Calculations on PbSi$_3$C$_2$Ge$_2$ (#8) with LDA yield a cell volume V (16 atoms) of 282.6 Å³ and a volume per atom of 17.66 Å³.